HSE06 hybrid DFT gives the complex formed by a Hf atom occupying a Si lattice site and a F interstitial defect in α-quartz SiO2 in P3_221 (remark: the host may rearrange around Hf_Si–F_i(0); Hf_Si–F_i can rearrange into a lower defect; F_i can rearrange into a lower defect) a complex binding energy for Hf_Si^0 + F_i^0 → (Hf_Si-F_i)^0 (energy released on pairing) of 0.81 eV.
SG4 predicts that Ga4N3As in Pmn21 (remark: doubtful) has an electronic DOS in a window of about ±0.4 eV centered on the Fermi energy of 0.120 states/eV per atom.
HSE06 hybrid DFT gives a P atom occupying a Si lattice site in chalcopyrite ZnSiAs2 a (+1/0) CTL above the VBM of 1.38 eV, a (+1/0) CTL below the CBM of 0.39 eV, a (0/-1) CTL above the VBM of 1.47 eV and a (0/-1) CTL below the CBM of 0.30 eV.
PET-OMat-S (machine-learned potential) gives Co3Ni in C2/m a volume of 10.8 Å3/atom.
r2SCAN+rVV10 gives PtY6Ge2Se3 in C2/m a principal component of the electric field gradient at the germanium site of 2.04 ×10²¹ V/m², a Ge quadrupolar asymmetry parameter η_Q of 0.31, a Ge quadrupolar coupling constant C_Q (absolute value) of 9.67 MHz and a position of the highest-frequency peak in the germanium NQR spectrum of 1.60 MHz.
r2SCAN meta-GGA gives GaAu5Pd2 in Pbam a density of states at the Fermi level of 0.26 per eV per atom.
r2SCAN meta-GGA predicts that Al16Os7Zr6 in Fm-3m has an interband ε_2 at 3 eV of 9.5 and an interband ε_2 at 5 eV of 9.1.
r2SCAN+SOC gives Fe3Mn in Pm-3n an orbital moment per Mn atom (M ∥ a) of 0.004 μB and an orbital moment per Fe atom (M ∥ a) of 0.042 μB.
r2SCAN+rVV10 predicts that GeAs4Se8 in F-43m has a net magnetic moment μ of 0.00 μB per atom.
r2SCAN meta-GGA gives PbK2O2 in P-1 a B/G of 1.83, a P-wave velocity V_P of 2.99 km s⁻¹, a shear sound velocity of 1.68 km s⁻¹, a mean sound speed of 1.87 km s⁻¹, a Debye temperature θ_D of 197 K and a glass limit of κ_lat of 0.44 W/(m·K).
HSE06+SOC gives n-type carriers in K2LiN3H6 in P4_2/m a 600 K Seebeck coefficient when doped to 1e+18 carriers per cubic centimeter of -501 uV/K, a 600 K Seebeck coefficient when doped to 1e+19 carriers per cubic centimeter of -306 uV/K and a 600 K Seebeck coefficient when doped to 1e+20 carriers per cubic centimeter of -131 uV/K.
r2SCAN meta-GGA gives Al2Cu2Pd2ZrHf in P-4m2 an elastic shear modulus of 39.4 GPa, an elastic modulus (E) of 109 GPa, a negative ratio of transverse to axial strain of 0.38, a density of 8.79 g/cm^3, a bulk modulus B of 155 GPa and a universal anisotropy factor A_U of 1.2.
HSE06 hybrid DFT gives Ta substituting for V (site 1 of 3) in V5Ni in C2/m (1 in 20) a ΔE_sub of 0.24 eV.
r2SCAN meta-GGA gives SrCaGe in Pnma a conduction-band density-of-states effective mass of 0.41 m_0, a conduction band effective density of states N_c at 300 K of 6.5e+18 per cm³, an energy of the next conduction band above the lowest one of 0.64 eV, a hole mass of 0.72 m_0, an effective hole mass for density of states calculations of 1.9 m_0 and an effective density of states at the valence band edge at 300 K of 6.6e+19 per cm³.
r2SCAN meta-GGA gives Pd2GeSi in P21/m (remark: metallic, and in good metals electrons carry most of the heat) a B/G of 2.51, a P-wave velocity V_P of 5.17 km s⁻¹, a shear sound velocity of 2.64 km s⁻¹, a mean sound speed of 2.95 km s⁻¹, a Debye temperature θ_D of 353 K and a glass limit of κ_lat of 0.94 W/(m·K).
r2SCAN meta-GGA gives the Al3Ir3Mn2(001) surface in P4/mmm a surface energy σ of 1.83 J/m².
r2SCAN meta-GGA predicts that the (11-20) surface of Nb4AlC2P in P-6m2 (6.4 Å film) has a nearest-neighbor distance averaged over all atoms of 2.238 Å, a film thickness measured between the outermost atomic centers of 5.482 Å and a shortest interatomic distance d_min of 2.075 Å.
r2SCAN meta-GGA gives Sn6CoSc2 in Cmmm a principal component of the electric field gradient at the scandium site of -0.41 ×10²¹ V/m², a Sc quadrupolar asymmetry parameter η_Q of 0.67, a Sc quadrupolar coupling constant C_Q (absolute value) of 2.16 MHz, a position of the highest-frequency peak in the scandium NQR spectrum of 0.442 MHz, a principal component of the electric field gradient at the cobalt site of 0.62 ×10²¹ V/m² and a Co quadrupolar asymmetry parameter η_Q of 0.08.
the Boltzmann equation for a metal (on r2SCAN's electron-phonon coupling, with PBEsol's spin-orbit correction) gives Pd9HfLa2 in P4/mmm an electron λ_mfp (300 K, r2SCAN, any SOC correction applied) of 23.4 nm, a phonon-limited electrical resistivity at 300 K (r2SCAN, including any spin-orbit correction) of 10.96 uOhm cm, a r2SCAN resistivity of a square wire of width 8 nm at 300 K, including any spin-orbit correction of 20.2 uOhm cm, a Drude relaxation time at 300 K (r2SCAN, with any spin-orbit correction) of 30.9 fs, a ratio of the largest to the smallest principal resistivity of 1.02 and a phonon-limited resistivity along the most conductive direction at 300 K of 10.80 uOhm cm.
r2SCAN meta-GGA gives Zn2SeS in P-4m2 a slope of the CB edge energy vs. temperature at T = 300 K in a fixed cell of -0.22 meV/K, a zero-point shift ΔE_CBM excluding lattice expansion of -36 meV and a fixed-lattice ΔE_CBM(300 K) of -82 meV.
r2SCAN meta-GGA predicts that Au7Pd2Mg2 in Immm has an absorption cross section per unit volume of a small sphere in water from 400 to 700 nm of 21 μm²/μm³ and an absorption cross section per unit volume of a small sphere in water from 700 to 1350 nm of 4.8 μm²/μm³.
HSE06 hybrid DFT gives Na2(C3H6O4SCl)2·H2O in C2/c a computed minimum vertical gap between the valence and conduction bands of 6.68 eV.
r2SCAN meta-GGA gives Mo2Y5C7 in Cmmm an interband ε_2 at 3 eV of 13 and an interband ε_2 at 5 eV of 6.7.
MS0 predicts that D022 Pd3Nb (biaxially strained by +1.5% in the (110) plane) has an electronic DOS in a window of about ±0.2 eV centered on the Fermi energy of 0.440 states/eV per atom and an average Fermi velocity of 4.666 10⁵ m/s.
r2SCAN+rVV10 gives Rh2SbTe2 in P6_3/mmc a C11 of 141 GPa, a C12 of 91.1 GPa, a C13 of 39.2 GPa, a C33 of 86.0 GPa and a C44 of 37.8 GPa.
r2SCAN meta-GGA gives PtNiFe2 in Pmmm an absorption cross section per unit volume of a small sphere in water from 400 to 700 nm of 12 μm²/μm³ and an absorption cross section per unit volume of a small sphere in water from 700 to 1350 nm of 5.4 μm²/μm³.
DFT (PBEsol) gives La2TeSeHF in Imm2 a polycrystalline shear modulus in the Voigt-Reuss-Hill approximation of 45.17 GPa, an isotropic Young's modulus in the Voigt–Reuss–Hill (VRH) scheme of 113.3 GPa, an ω_max(Γ) of the simulation cell of 966.9 1/cm, a La2TeSeH2–La2TeSeF2 mixing energy (P-6m2 endmembers as reference) of 5.324 meV per atom, a Poisson's ratio (Voigt–Reuss–Hill average) of 0.254 and a longitudinal wave velocity of the polycrystalline aggregate of 4.575 km s⁻¹.
r2SCAN+rVV10 predicts that CuMnTe4 in P21/c has a net magnetic moment μ of 0.69 μB per atom.
r2SCAN meta-GGA gives Ni14MnSb in P4/mmm a density of states at the Fermi level of 1.18 per eV per atom.
r2SCAN meta-GGA gives Sc4Mg5In in C2/m a heat of formation of -0.15 eV per atom.
RPA@PBEsol gives AlCr2Mo in Fm-3m (remark: doubtful: it includes the strain energy of another functional's geometry) a heat of formation of -0.05 eV per atom.
r2SCAN meta-GGA gives the neutral La vacancy in YLa3O6 in R-3 (under lanthanum-rich conditions) an E_form of 12.74 eV.